Computed values

Calculations on Mg6Ga5Sn (Immm) with DFT-r2SCAN yield a hyperbolic window width of 0.18 eV and an interband ε2 averaged over 800–2500 nm of 20.
With DFT-r2SCAN, we obtain for tetragonal Ca4MgAg3 (#123) a hyperbolic window width of 0.00 eV and an interband ε2 averaged over 800–2500 nm of 6.0.
Calculations on orthorhombic Zr3Ni2 (#71) with DFT-r2SCAN yield a hyperbolic window width of 0.00 eV and an interband ε2 averaged over 800–2500 nm of 44.
With DFT-r2SCAN, we obtain for tetragonal YCuPO (#129) a hyperbolic window width of 0.76 eV and an interband ε2 averaged over 800–2500 nm of 6.4.